Calculations on Al2Se3 [Cc] with DFT-r2SCAN yield a largest linear electro-optic coefficient of 1.78 pm/V, a maximum electro-optic figure of merit n³r of 22.3 pm/V and a maximum electro-optic figure of merit n³r/ε (ε along the field) of 2.20 pm/V.

With DFT-r2SCAN, we obtain for ZnTiN2 [P3m1] a largest linear electro-optic coefficient of 30.6 pm/V, a maximum electro-optic figure of merit n³r of 994 pm/V and a maximum electro-optic figure of merit n³r/ε (ε along the field) of 7.64 pm/V.